Simulation summary

Crystal, Symmetry, System, Functional, Remark, Surface energy σ [J/m²], experimental value
Al3CuTi5 (0001) surface, P63/mcm, -, DFT-r2SCAN, -, 2.0, -
AuPdCa2 (110) surface, Fm-3m, slab thickness = 5.0 Å, DFT-PBEsol, -, 0.7, -
K2CuCl5, I4mm, (301) surface, r2SCAN+rVV10, -, 0.2, -
CdO (cadmium(II) oxide), Pm-3n, "(110)-oriented surface, slab thickness = 8.8 Å", N12, -, 0.5, "CdO (Fm-3m): mean surface energy 0.5 J/m² (rough surface enthalpy from heat of dissolution of powder, heat of solution calorimetry)"
double perovskite barium magnesium tungstate (111) surface, -, -, r2SCAN+rVV10, -, 1.5, -
C8H8Cu2N8, P21/c, "(011) surface, ending in Cu (out of Cu2C2N) over C, N, N2H, H, CuC2N (out of Cu2C2N) and N", r2SCAN+rVV10, -, 0.5, -
SnInS3 (11-26) surface, R-3, -, r2SCAN+rVV10, -, 0.3, -
Sn2Na2S3 (211) surface, I213, -, r2SCAN+rVV10, -, 0.4, -
Ge3MoO8 (31-1) surface, C2/m, -, DFT-r2SCAN, -, 0.9, -
Ba2YIrO6, Fm-3m, (311) surface, DFT-r2SCAN, -, 1.4, -
Ni2Y3Si2 (210) surface, Pbcm, -, DFT-r2SCAN, -, 1.3, -
pure-silica chabazite (silicon dioxide), R-3m, (10-14)-oriented surface, r2SCAN+rVV10, may be polar, 1.2, SiO2 (phase not stated): mean surface energy 0.287 J/m²